{"compound": "CuAu-ordered GaAlN2", "method": "DFT-LDA", "unit-cell volume [Å³]": 42.74, "number of atoms in the cell": 4}
{"compound": "orthorhombic WNbIrPt", "space_group": "Pmm2, #25", "method": "r2SCAN meta-GGA", "conventional cell volume [Å³]": 62.18, "number of atoms in the cell": 4}
{"compound": "demartinite (K2SiF6)", "space_group": "P63mc", "method": "DFT (PBE)", "cell volume (Z = 2) [Å³]": 271.3}
{"compound": "Tl4Fe3Cl12", "space_group": "I4/m", "method": "r2SCAN+U+rVV10", "unit-cell volume [Å³]": 943.5, "number of formula units Z": 2}
{"compound": "tetragonal CoPdPt2Ni4Ge2Si2", "space_group": "I4mm, #107", "method": "DFT (PBEsol)", "volume of the conventional unit cell [Å³]": 301.0, "number of atoms in the cell": 24}
{"compound": "monoclinic SbIO2F4", "space_group": "C2, #5", "method": "r2SCAN+D4", "conventional cell volume [Å³]": 254.2, "number of formula units Z": 2, "volume per atom [Å³]": 15.89}
{"compound": "hexagonal Zr2SbP", "space_group": "P6_3/mmc, #194", "method": "N12", "volume of the conventional unit cell [Å³]": 160.2, "number of formula units Z": 2}
{"compound": "rhombohedral Ti2GaN", "space_group": "R3m, #160", "method": "r2SCAN meta-GGA", "conventional cell volume (hexagonal axes, Z = 3) [Å³]": 154.9, "volume per atom [Å³]": 12.91}
{"compound": "Ga3P2As", "space_group": "Pmn21", "method": "GFN1-xTB (tight binding)", "cell volume [Å³]": 275.7, "number of formula units Z": 2}
{"compound": "tetragonal AgB", "space_group": "I4/mmm, #139", "method": "SevenNet-l3i5 (machine-learned potential)", "unit cell volume [Å³]": 117.9, "number of atoms in the cell": 8}
{"compound": "orthorhombic Ni3Pd13", "space_group": "Amm2, #38", "method": "r2SCAN meta-GGA", "cell volume (32 atoms) [Å³]": 459.2}
{"compound": "CuAu-ordered copper indium sulfide", "space_group": "P-4m2, #115", "method": "HSE06 hybrid DFT", "unit cell volume [Å³]": 85.87, "number of formula units Z": 1, "volume per atom [Å³]": 21.47}
{"compound": "Ba2AgAuIn", "space_group": "Pmmm", "method": "r2SCAN meta-GGA", "unit cell volume [Å³]": 312.5, "number of formula units Z": 2}
{"compound": "Mg2Zn2S3Te", "space_group": "R3m", "method": "SOGGA", "unit cell volume (hexagonal axes) [Å³]": 548.2, "number of formula units Z": 3}
{"compound": "monoclinic Ge5Sb2Te5", "space_group": "Cm, #8", "method": "r2SCAN+D4", "cell volume [Å³]": 682.1, "number of formula units Z": 2}
{"compound": "GeIrO3", "space_group": "P-1", "method": "r2SCAN meta-GGA", "unit-cell volume (Z = 16) [Å³]": 828.0}